DFT results

r2SCAN predicts that YbPdGa2 (Cmcm, orthorhombic) has a Δa/a0 in percent at a ΔV/V0 of 1% of 0.17, a per cent change in b-axis length for a unit-cell volume change of 1 per cent of 0.37 and a % change in c per 1% change in cell volume of 0.45.
r²SCAN with HSE06 band edges gives a K(Ba) center in BaNbSbO6 (P-31c, trigonal) an ε(0/1-) − Ev of 0.96 eV and an Ec − ε(0/1-) of 3.25 eV.
r2SCAN gives YZrGe4 (Amm2, orthorhombic) an absorptive part of the interband relative permittivity at 0.5 eV of 58, an absorptive part of the interband relative permittivity at 0.75 eV of 40, an absorptive part of the interband relative permittivity at 1 eV of 34, an absorptive part of the interband relative permittivity at 1.25 eV of 32, an absorptive part of the interband relative permittivity at 1.5 eV of 29 and an absorptive part of the interband relative permittivity at 2 eV of 19.
r²SCAN with HSE06 band edges gives a F(O) center in Li2PdO2 (Immm, orthorhombic) an emission FWHM at 300 K for hole capture in charge state 0 of 0.50 eV.
r²SCAN+rVV10 with HSE06 band edges gives tantalum dioxide (110) on a cubic lead titanate (100) substrate (remark: this method failed a lab check: a barrier's change between two metals on one substrate) a Schottky barrier to the conduction band of 0.07 eV and a Schottky barrier to the valence band of 2.64 eV.
HSE06 predicts that a Vac(Sb) (q = 0) center in Nb5Ga2Sb (I4/mcm, tetragonal) (32-atom cell, from the pure elements) (remark: doubtful: it includes the strain energy of another functional's geometry) has a defect formation energy of 5.64 eV.
HSE06 predicts that Ba6InGaO10 (I-42m, tetragonal) has a density of states within about 0.4 eV of the Fermi energy of 0.782 states/eV per atom.
r2SCAN gives La3MgC (C2/m, monoclinic) an elastic constant C44 of 26.4 GPa, an elastic constant C55 of 18.9 GPa, an elastic constant C66 of 17.4 GPa, an elastic constant C15 of -4.9 GPa, an elastic constant C25 of -6.0 GPa and an elastic constant C35 of 7.4 GPa.
OFR2 predicts that SmOBr (P4/nmm) has a near-EF spin polarization of 99.99 % and a max. atomic spin moment ms of 4.841 Bohr magnetons.
TASK gives As4Se4Br3Cl (Cm, monoclinic) a calculated Eg^dir of 1.686 eV.
r²SCAN+rVV10 gives C2H4BrN3 (P21/c, monoclinic) an elastic constant C44 of 9.1 GPa, an elastic constant C55 of 12.5 GPa, an elastic constant C66 of 11.0 GPa, an elastic constant C15 of -8.7 GPa, an elastic constant C25 of -2.8 GPa and an elastic constant C35 of -8.7 GPa.
TM predicts that a (1 1 0)-oriented surface of Ba3Au (Cmcm, orthorhombic) (8.4 Å film) has a density of states within about 0.2 eV of the Fermi energy of 1.462 states/eV per atom.
r2SCAN predicts that Ba4Mg3Al (P4/mmm, tetragonal) has an absorptive part of the interband relative permittivity at 3 eV of 6.7 and an absorptive part of the interband relative permittivity at 5 eV of 2.3.
PBEsol gives SrCa2N2 (P-3m1, trigonal) a cell volume per atom of 18.1 Å³/atom.
r2SCAN gives V6RhSn (Pm-3) a ηQ(Sn) of 0.00.
r²SCAN+rVV10 gives HfF4·3H2O (P21/c, monoclinic) an n-type DOS effective mass of 4.5 mₑ, a Nc at 300 K of 2.4e+20 cm⁻³, an E_CB2 − E_CB1 of 0.00 eV, a hole effective mass mp* of 23 mₑ, a hole DOS effective mass of 17 mₑ and a VB effective density of states at 300 K of 1.8e+21 cm⁻³.
r2SCAN predicts that Sr2Ni2In3 (C2/m) has a calculated band gap Eg of 0.00 eV.
HSE06 gives InGaTe2 (R3m, rhombohedral) a calculated band gap Eg of 0.88 eV.
r2SCAN gives Ca3Cu2Zn2As4 (P-3m1, trigonal) (at 300 K) a median mean free path (MFP) of heat-conducting phonons of 26 nm, a median group speed of heat-conducting phonon modes of 2.5 km/s and a median lifetime of the phonons responsible for heat conduction of 10 ps.
r2SCAN predicts that La2Ni3PdSi4 (P-4m2, tetragonal) has a principal EFG component Vzz at the La site of 4.01 ×10²¹ V/m², a ηQ(La) of 0.06, an absolute value of eQV_zz/h at the lanthanum nucleus of 20.0 MHz, a position of the highest-frequency peak in the lanthanum NQR spectrum of 4.28 MHz, a principal EFG component Vzz at the Pd site of 0.54 ×10²¹ V/m² and a ηQ(Pd) of 0.00.
r2SCAN predicts that ScHfSi2 (Amm2, orthorhombic) has a real part of the dielectric constant at a wavelength of 633 nm of 6.1 and an absorptive part ε2 of the complex permittivity for 633 nm light of 17.
r2SCAN gives ScPtAg2 (P4/mmm, tetragonal) a density of states within about 0.2 eV of the Fermi energy of 0.606 states/eV per atom, an average Fermi velocity of 4.885 10⁵ m/s, a Hill-averaged shear modulus GH of 26.14 GPa, a VRH Young's modulus of 73.26 GPa, a C11 of 164.7 GPa and a C12 of 134.2 GPa.
r2SCAN predicts that NaZn(CO3)(OH) (Pc) (remark: signs depend on the cell's orientation) has a piezoelectric charge constant (d31) of 0.2 pC/N, a piezoelectric charge constant (d32) of -9.3 pC/N, a piezoelectric charge constant (d33) of 8.8 pC/N and a piezoelectric charge constant (d35) of -13.3 pC/N.
r2SCAN predicts that Mg2SiO4 (Pbam, orthorhombic) has a net magnetization of 0.00 Bohr magnetons per atom.
r2SCAN predicts that a (1 2 0)-oriented surface of Ba3ZnO4 (Pmm2, orthorhombic) has a surface energy per unit area of 0.80 J/m^2.
Measurements on ScFe2 (P63/mmc) find a = 4.953, c = 8.093 Å (C14 MgZn2 type, polycrystal, X-ray diffraction). vdW-DF-cx predicts that C14 ScFe2 has an a of 4.834 Å and a c-axis length of 7.937 Å.
r2SCAN predicts that HfMnGa (P63/mmc) has a principal EFG component Vzz at the Hf site of -21.0 ×10²¹ V/m², a ηQ(Hf) of 0.15, an absolute value of eQV_zz/h at the hafnium nucleus of 1711 MHz, a position of the highest-frequency peak in the hafnium NQR spectrum of 366 MHz, a principal EFG component Vzz at the Mn site of 7.00 ×10²¹ V/m² and a ηQ(Mn) of 0.03.
r²SCAN+U gives Co2Ti3V(PO4)6 (P1, triclinic) a mean Co Bader volume of 11.1 Å3, a mean Ti Bader volume of 7.0 Å3, a mean V Bader volume of 7.7 Å3, a mean P Bader volume of 2.8 Å3 and a mean O Bader volume of 15.2 Å3.
r2SCAN gives Zr3O (R32, rhombohedral) a temperature coefficient of resistivity at 300 K of 0.37 % per K, an electrical resistivity at 77 K of 15 micro-ohm cm, an electronic mean free path λ at T = 300 K weighted by contribution to the current of 4.6 nm, a Drude relaxation time at 300 K of 17 fs, a carrier thermal conductivity at 300 K according to the Wiedemann–Franz law of 7.2 W/(m K) and a ħω_p of 1.7 eV.
r2SCAN predicts that Rb4MgCdPb2 (C2/m) has a number of 4p electrons per rubidium atom in filled states of 6.0, an occupied Rb 4p band centre relative to the VBM of -12.68 eV, a number of 4d electrons per cadmium atom in filled states of 10, an occupied Cd 4d band centre relative to the VBM of -8.84 eV, a number of 6s electrons per lead atom in filled states of 1.8 and an occupied Pb 6s band centre relative to the VBM of -7.91 eV.
Boltzmann equation in PET-MAD, on a structure that the potential relaxed and DFT didn't predicts that CdInSbTe (R3m, rhombohedral) (temperature: 300) has a relative coherence contribution to the lattice thermal conductivity at 300 K (BTE, machine-learned potential) of 1.04 %, a relative weight of the four-phonon channel in the scattering of phonons that carry heat, from MLIP-based Boltzmann transport at 300 K of 21.0 %, a phonon mean free path at which the normalized cumulative κL reaches 0.5 (BTE with an MLFF, T = 300 K) of 140.4 nm, a lattice contribution to the a-axis thermal conductivity at 300 K (MLFF + BTE) of 6.08 W/(m K), a b-axis lattice thermal conductivity at 300 K (machine-learned interatomic potential, phonon BTE) of 6.08 W/(m K) and a κL,c(300 K) from MLIP + phonon BTE of 5.78 W/(m K).
rVV10 predicts that HfTeSe (C2/m, monoclinic) (+1.5% biaxial strain in the (100) plane) has a lowest ω_opt(Γ) (< 0 if imaginary) of 49.90 cm^-1.